Computed values

## Tl2SmP2S7 in #15
r2SCAN+rVV10 results
effective mass of electrons: 1.20 m0

## HgMn3O7 in R-3
r2SCAN+U results
effective mass of electrons: 1.90 m0

## Rb3Pm2SmS6 in #12
r2SCAN+rVV10 results
effective mass of electrons: 0.55 m0

## Li6MnS4 in #137
DFT (r2SCAN) results
effective mass of electrons: 1.00 m0

## CaFeOSe in #62
DFT (r2SCAN) results
effective mass of electrons: 3.80 m0

## C2H8IN in #12, external pressure of 4.5 GPa
optB88-vdW results
effective mass of electrons: 0.60 m0

## Pb2MgSe3 in #71, +1% equibiaxial strain in (001)
DFT (r2SCAN) results
effective mass of electrons: 0.22 m0

## BeCdGeS3O in #1
hybrid DFT (HSE06) results
effective mass of electrons: 0.26 m0

## FeUBr6 in #12
r2SCAN+U+rVV10 results
effective mass of electrons: 11.00 m0

## C10H18N2O8Zn in #14
r2SCAN+rVV10 results
effective mass of electrons: 29.00 m0

## Mg6GeO8 in Fm-3m, +0.8% biaxial strain in the (001) plane
DFT (r2SCAN) results
effective mass of electrons: 0.37 m0

## TlFeAlF6 in #5
r2SCAN+U results
effective mass of electrons: 2.50 m0